Calculations on NiPd3Sb8 in R-3 with DFT-r2SCAN yield a mean Bader atomic volume of nickel of 14.4 Å^3, a mean Bader atomic volume of palladium of 19.7 Å^3 and a mean Bader atomic volume of antimony of 24.6 Å^3.